DFT results

Mn2CrO6 in P-31m; r2SCAN+U; E_hull 63 meV atom⁻¹; density of states at the Fermi level 0.25 per eV per atom; γ_bare 5.31 mJ/(mol K²); mass density 5.15 g/cm³
Ti4VRh3 in P4/mmm, no. 123; DFT (r2SCAN); E_hull 38 meV atom⁻¹; E_coh 5.61 eV atom⁻¹; density of states at the Fermi level 0.89 per eV per atom; γ_bare 16.80 mJ/(mol K²); mass density 7.71 g/cm³